| Formula | Symmetry | measured | Functional | Result |
|---|---|---|---|---|
| sodium hexafluorohafnate(IV) | #162 | - | r2SCAN | crystal density 4.56 g/cm^3; energy above the lowest-energy combination of other phases 11 meV atom⁻¹; cohesive energy 5.18 eV per atom |
| sodium cerate | #12 | - | r2SCAN+rVV10 | crystal density 4.62 g/cm^3; energy above the lowest-energy combination of other phases -74 meV atom⁻¹; cohesive energy 5.23 eV per atom |
| ilmenite NiTiO3 | R-3 | density 5.08 g/cm³ | r2SCAN | crystal density 5.13 g/cm^3; energy above the lowest-energy combination of other phases -13 meV atom⁻¹; cohesive energy 6.05 eV per atom |
| β-dicobalt chloride trihydroxide | - | - | r2SCAN | crystal density 3.51 g/cm^3; energy above the lowest-energy combination of other phases -8 meV atom⁻¹; cohesive energy 4.03 eV per atom |
| NbVC2 | R-3m | - | PBEsol | crystal density 7.021 g/cm^3; mean distance to the closest neighbouring atom 2.129 angstrom; unit-cell parameter a 3.051 angstrom; cell parameter along the c axis 14.77 angstrom; average distance from the Nb site to its 6 nearest neighbors 2.191 angstrom |
| NiSb2Si2O10 | P21/c | - | r2SCAN+U | crystal density 4.77 g/cm^3 |
| Fe5NiAs6 | #8 | - | r2SCAN | crystal density 7.52 g/cm^3; cohesive energy 3.87 eV per atom; density of states at the Fermi level 0.366 per eV per atom |
| Ca4AlAsS4 | #156 | - | r2SCAN | crystal density 2.79 g/cm^3; energy above the lowest-energy combination of other phases 58 meV atom⁻¹; cohesive energy 4.70 eV per atom |
| Cs2NiPt2Se4 | Fmmm | - | r2SCAN+rVV10 | crystal density 6.80 g/cm^3; energy above the lowest-energy combination of other phases -1 meV atom⁻¹; cohesive energy 4.08 eV per atom |
| Ti2Ta2CN3 | #166 | - | r2SCAN | crystal density 10.36 g/cm^3; energy above the lowest-energy combination of other phases 73 meV atom⁻¹; cohesive energy 7.32 eV per atom; density of states at the Fermi level 0.35 per eV per atom |
| Rb3BAs2 | #15 | density 3.334 g/cm³ (monoclinic, single crystal, X-ray density) | r2SCAN+rVV10 | crystal density 3.41 g/cm^3; energy above the lowest-energy combination of other phases -44 meV atom⁻¹; cohesive energy 2.99 eV per atom |
| Si(CN)Br3 | #160 | - | r2SCAN+D4 | crystal density 2.58 g/cm^3; energy above the lowest-energy combination of other phases 344 meV atom⁻¹ |
| Ni2TiS3 | #164 | - | r2SCAN+rVV10 | crystal density 4.62 g/cm^3; energy above the lowest-energy combination of other phases 65 meV atom⁻¹; cohesive energy 4.91 eV per atom; density of states at the Fermi level 0.58 per eV per atom |
| LaIrI | #164 | - | r2SCAN+rVV10 | crystal density 7.98 g/cm^3; energy above the lowest-energy combination of other phases -20 meV atom⁻¹; cohesive energy 5.68 eV per atom; density of states at the Fermi level 0.23 per eV per atom |
| Tc2Al | #139 | density 8.895 g/cm³ (X-ray) | r2SCAN | crystal density 8.87 g/cm^3; energy above the lowest-energy combination of other phases -112 meV atom⁻¹; cohesive energy 5.83 eV per atom; density of states at the Fermi level 0.57 per eV per atom |
| TlAlTe2 | #140 | - | r2SCAN+rVV10 | crystal density 6.52 g/cm^3; energy above the lowest-energy combination of other phases -100 meV atom⁻¹; cohesive energy 3.33 eV per atom |